Conduction-band electrons in VN (vanadium nitride) (I4$_{1}$md, No. 109) was studied in HSE06 + spin-orbit coupling, where its Seebeck coefficient at 300 K (doping 1e+18 per cm³) equals -582 μV/K, its Seebeck coefficient at 300 K (doping 1e+19 per cm³) equals -389 μV/K, its Seebeck coefficient at 300 K (doping 1e+20 per cm³) equals -203 μV/K and its Seebeck coefficient at 300 K (doping 1e+21 per cm³) equals -78 μV/K.
Conduction-band electrons in K$_{2}$AuP (potassium gold phosphide) (Cmcm, No. 63) was studied in r2SCAN + spin-orbit coupling (remark: The undoped crystal's own electrons and holes change the coefficient by 10 μV/K or more up to 10¹⁸ per cm³ at 900 K, and the second set's often at heavier doping and lower temperature too. Those values hang on the gap, and on giving electrons and holes the same relaxation time. r2SCAN usually makes a gap too narrow. HSE06 gives these bands a gap of 1.41 eV), where its Seebeck coefficient at 300 K (doping 1e+18 per cm³) equals -384 μV/K, its Seebeck coefficient at 300 K (doping 1e+19 per cm³) equals -196 μV/K, its Seebeck coefficient at 300 K (doping 1e+20 per cm³) equals -64 μV/K and its Seebeck coefficient at 300 K (doping 1e+21 per cm³) equals -35 μV/K.
Within r2SCAN + spin-orbit coupling, conduction-band electrons in ordered Ga$_{0.25}$Al$_{0.75}$N (Cm, No. 8) is found to have a Seebeck coefficient at 300 K (doping 1e+18 per cm³) of -332 μV/K, a Seebeck coefficient at 300 K (doping 1e+19 per cm³) of -151 μV/K and a Seebeck coefficient at 300 K (doping 1e+20 per cm³) of -41 μV/K.
Conduction-band electrons in Cu$_{2}$CdGeTe$_{2}$S$_{2}$ (Fmm2, No. 42) was studied in HSE06 + spin-orbit coupling, where its Seebeck coefficient at 300 K (doping 1e+18 per cm³) equals -331 μV/K, its Seebeck coefficient at 300 K (doping 1e+19 per cm³) equals -162 μV/K and its Seebeck coefficient at 300 K (doping 1e+20 per cm³) equals -51 μV/K.
Holes in BiN2F3 (P21/m) was studied in HSE06 + spin-orbit coupling, where its Seebeck coefficient at 300 K (doping 1e+18 per cm³) equals 716 μV/K, its Seebeck coefficient at 300 K (doping 1e+19 per cm³) equals 517 μV/K, its Seebeck coefficient at 300 K (doping 1e+20 per cm³) equals 319 μV/K and its Seebeck coefficient at 300 K (doping 1e+21 per cm³) equals 118 μV/K.
Within HSE06 + spin-orbit coupling, holes in AgAlGeTe4 (I-4) is found to have a Seebeck coefficient at 300 K (doping 1e+18 per cm³) of 338 μV/K, a Seebeck coefficient at 300 K (doping 1e+19 per cm³) of 172 μV/K, a Seebeck coefficient at 300 K (doping 1e+20 per cm³) of 89 μV/K and a Seebeck coefficient at 300 K (doping 1e+21 per cm³) of 46 μV/K.
Conduction-band electrons in NaYS$_{2}$ (sodium yttrium sulfide) (R$\bar{3}$m, No. 166) was studied in r2SCAN + spin-orbit coupling, where its Seebeck coefficient at 300 K (doping 1e+18 per cm³) equals -540 μV/K, its Seebeck coefficient at 300 K (doping 1e+19 per cm³) equals -343 μV/K, its Seebeck coefficient at 300 K (doping 1e+20 per cm³) equals -160 μV/K and its Seebeck coefficient at 300 K (doping 1e+21 per cm³) equals -45 μV/K.
Valence-band holes in GeSb$_{2}$Te$_{4}$ (GST124) (Pbam, No. 55) was studied in HSE06 + spin-orbit coupling, where its Seebeck coefficient at 300 K (doping 1e+18 per cm³) equals 550 μV/K, its Seebeck coefficient at 300 K (doping 1e+19 per cm³) equals 353 μV/K, its Seebeck coefficient at 300 K (doping 1e+20 per cm³) equals 159 μV/K and its Seebeck coefficient at 300 K (doping 1e+21 per cm³) equals 39 μV/K.
Valence-band holes in YIrSi$_{3}$ (yttrium iridium silicide) (I4mm, No. 107) was studied in r2SCAN + spin-orbit coupling (remark: The undoped crystal's own electrons and holes change the coefficient by 10 μV/K or more up to 10²¹ per cm³ at 300 K, up to 10²¹ at 600 K and up to 10²¹ at 900 K, and the second set's often at heavier doping and lower temperature too. Those values hang on the overlap, and on giving electrons and holes the same relaxation time. HSE06 gives these bands no gap), where its Seebeck coefficient at 300 K (doping 1e+18 per cm³) equals 2 μV/K, its Seebeck coefficient at 300 K (doping 1e+19 per cm³) equals 2 μV/K, its Seebeck coefficient at 300 K (doping 1e+20 per cm³) equals 2 μV/K and its Seebeck coefficient at 300 K (doping 1e+21 per cm³) equals 2 μV/K.
Within HSE06 + spin-orbit coupling, valence-band holes in 4H-tin diselenide (P6$_{3}$mc, No. 186) is found to have a Seebeck coefficient at 300 K (doping 1e+18 per cm³) of 603 μV/K, a Seebeck coefficient at 300 K (doping 1e+19 per cm³) of 405 μV/K, a Seebeck coefficient at 300 K (doping 1e+20 per cm³) of 216 μV/K and a Seebeck coefficient at 300 K (doping 1e+21 per cm³) of 74 μV/K.
Within r2SCAN + spin-orbit coupling, valence-band holes in CdInSbSe (R3m, No. 160) (remark: The undoped crystal's own electrons and holes change the coefficient by 10 μV/K or more up to 10¹⁸ per cm³ at 300 K, up to 10¹⁹ at 600 K and up to 10²⁰ at 900 K, and the second set's often at heavier doping and lower temperature too. Those values, of which some even have their sign reversed, hang on the gap, and on giving electrons and holes the same relaxation time. r2SCAN usually makes a gap too narrow. HSE06 gives these bands a gap of 0.18 eV) is found to have a Seebeck coefficient at 300 K (doping 1e+18 per cm³) of 92 μV/K, a Seebeck coefficient at 300 K (doping 1e+19 per cm³) of 141 μV/K and a Seebeck coefficient at 300 K (doping 1e+20 per cm³) of 58 μV/K.
Electrons in AgPt2S4 (P2/m) was studied in r2SCAN + spin-orbit coupling (remark: The undoped crystal's own electrons and holes change the coefficient by 10 μV/K or more up to 10¹⁸ per cm³ at 600 K and up to 10¹⁹ at 900 K, and the second set's often at heavier doping and lower temperature too. Those values hang on the gap, and on giving electrons and holes the same relaxation time. r2SCAN usually makes a gap too narrow. HSE06 gives these bands a gap of 1.12 eV), where its Seebeck coefficient at 300 K (doping 1e+18 per cm³) equals -433 μV/K, its Seebeck coefficient at 300 K (doping 1e+19 per cm³) equals -244 μV/K, its Seebeck coefficient at 300 K (doping 1e+20 per cm³) equals -103 μV/K and its Seebeck coefficient at 300 K (doping 1e+21 per cm³) equals -39 μV/K.
Within r2SCAN + spin-orbit coupling, valence-band holes in GeNb$_{3}$S$_{6}$ (P6$_{3}$/mcm, No. 193) (remark: The undoped crystal's own electrons and holes change the coefficient by 10 μV/K or more up to 10²¹ per cm³ at 300 K, up to 10²¹ at 600 K and up to 10²¹ at 900 K, and the second set's often at heavier doping and lower temperature too. Those values hang on the overlap, and on giving electrons and holes the same relaxation time. r2SCAN can close a real gap. HSE06 gives these bands no gap) is found to have a Seebeck coefficient at 300 K (doping 1e+18 per cm³) of 13 μV/K, a Seebeck coefficient at 300 K (doping 1e+19 per cm³) of 13 μV/K, a Seebeck coefficient at 300 K (doping 1e+20 per cm³) of 13 μV/K and a Seebeck coefficient at 300 K (doping 1e+21 per cm³) of 11 μV/K.
Electrons in ZrP2O7 (Pnnm) was studied in r2SCAN + spin-orbit coupling, where its Seebeck coefficient at 300 K (doping 1e+18 per cm³) equals -487 μV/K, its Seebeck coefficient at 300 K (doping 1e+19 per cm³) equals -292 μV/K, its Seebeck coefficient at 300 K (doping 1e+20 per cm³) equals -121 μV/K and its Seebeck coefficient at 300 K (doping 1e+21 per cm³) equals -64 μV/K.
Within HSE06 + spin-orbit coupling, valence-band holes in Cs$_{3}$Mg$_{2}$Cl$_{7}$ (cesium magnesium chloride) (I4/mmm, No. 139) (remark: The holes are so heavy that they may hop rather than move in bands, which the calculation assumes) is found to have a Seebeck coefficient at 300 K (doping 1e+18 per cm³) of 780 μV/K, a Seebeck coefficient at 300 K (doping 1e+19 per cm³) of 581 μV/K, a Seebeck coefficient at 300 K (doping 1e+20 per cm³) of 383 μV/K and a Seebeck coefficient at 300 K (doping 1e+21 per cm³) of 181 μV/K.
Within r2SCAN + spin-orbit coupling, electrons in Y4C7 (P21/c) (remark: The undoped crystal's own electrons and holes change the coefficient by 10 μV/K or more up to 10¹⁹ per cm³ at 900 K, and the second set's often at heavier doping and lower temperature too. Those values hang on the gap, and on giving electrons and holes the same relaxation time. r2SCAN usually makes a gap too narrow. HSE06 gives these bands a gap of 1.19 eV) is found to have a Seebeck coefficient at 300 K (doping 1e+18 per cm³) of -582 μV/K, a Seebeck coefficient at 300 K (doping 1e+19 per cm³) of -385 μV/K, a Seebeck coefficient at 300 K (doping 1e+20 per cm³) of -203 μV/K and a Seebeck coefficient at 300 K (doping 1e+21 per cm³) of -62 μV/K.
Within r2SCAN + spin-orbit coupling, valence-band holes in Ba$_{2}$PO$_{3}$N (Pnma, No. 62) is found to have a Seebeck coefficient at 300 K (doping 1e+18 per cm³) of 644 μV/K, a Seebeck coefficient at 300 K (doping 1e+19 per cm³) of 446 μV/K, a Seebeck coefficient at 300 K (doping 1e+20 per cm³) of 253 μV/K and a Seebeck coefficient at 300 K (doping 1e+21 per cm³) of 88 μV/K.
Valence-band holes in GeF$_{2}$ (germanium difluoride) (P2$_{1}$2$_{1}$2$_{1}$, No. 19) was studied in HSE06 + spin-orbit coupling, where its Seebeck coefficient at 300 K (doping 1e+18 per cm³) equals 583 μV/K, its Seebeck coefficient at 300 K (doping 1e+19 per cm³) equals 386 μV/K, its Seebeck coefficient at 300 K (doping 1e+20 per cm³) equals 197 μV/K and its Seebeck coefficient at 300 K (doping 1e+21 per cm³) equals 65 μV/K.
Holes in NdPdAs (P63/mmc) was studied in HSE06, where its Seebeck coefficient at 300 K (doping 1e+18 per cm³) equals -12 μV/K, its Seebeck coefficient at 300 K (doping 1e+19 per cm³) equals -12 μV/K, its Seebeck coefficient at 300 K (doping 1e+20 per cm³) equals -10 μV/K and its Seebeck coefficient at 300 K (doping 1e+21 per cm³) equals 11 μV/K.
Within r2SCAN + spin-orbit coupling, conduction-band electrons in CuGaTe$_{2}$ (copper gallium telluride) (R3m, No. 160) (remark: The undoped crystal's own electrons and holes change the coefficient by 10 μV/K or more up to 10²⁰ per cm³ at 300 K, up to 10²⁰ at 600 K and up to 10²¹ at 900 K, and the second set's often at heavier doping and lower temperature too. Those values hang on the overlap, and on giving electrons and holes the same relaxation time. r2SCAN can close a real gap. HSE06 gives these bands no gap) is found to have a Seebeck coefficient at 300 K (doping 1e+18 per cm³) of -14 μV/K, a Seebeck coefficient at 300 K (doping 1e+19 per cm³) of -15 μV/K, a Seebeck coefficient at 300 K (doping 1e+20 per cm³) of -21 μV/K and a Seebeck coefficient at 300 K (doping 1e+21 per cm³) of -33 μV/K.
Electrons in CuBC4N4 (P-43m) was studied in r2SCAN + spin-orbit coupling, where its Seebeck coefficient at 300 K (doping 1e+18 per cm³) equals -782 μV/K, its Seebeck coefficient at 300 K (doping 1e+19 per cm³) equals -584 μV/K, its Seebeck coefficient at 300 K (doping 1e+20 per cm³) equals -386 μV/K and its Seebeck coefficient at 300 K (doping 1e+21 per cm³) equals -192 μV/K.
Within r2SCAN + spin-orbit coupling, electrons in BaHfOS2 (P4/mmm) is found to have a Seebeck coefficient at 300 K (doping 1e+18 per cm³) of -392 μV/K, a Seebeck coefficient at 300 K (doping 1e+19 per cm³) of -203 μV/K and a Seebeck coefficient at 300 K (doping 1e+20 per cm³) of -65 μV/K.
Within r2SCAN + spin-orbit coupling, conduction-band electrons in ordered Mg$_{0.5}$Zn$_{0.5}$Te (Pmn2$_{1}$, No. 31) is found to have a Seebeck coefficient at 300 K (doping 1e+18 per cm³) of -366 μV/K, a Seebeck coefficient at 300 K (doping 1e+19 per cm³) of -194 μV/K, a Seebeck coefficient at 300 K (doping 1e+20 per cm³) of -69 μV/K and a Seebeck coefficient at 300 K (doping 1e+21 per cm³) of -41 μV/K.
Within HSE06 + spin-orbit coupling, valence-band holes in La$_{3}$ONS$_{2}$ (C2/m, No. 12) is found to have a Seebeck coefficient at 300 K (doping 1e+18 per cm³) of 721 μV/K, a Seebeck coefficient at 300 K (doping 1e+19 per cm³) of 523 μV/K, a Seebeck coefficient at 300 K (doping 1e+20 per cm³) of 326 μV/K and a Seebeck coefficient at 300 K (doping 1e+21 per cm³) of 140 μV/K.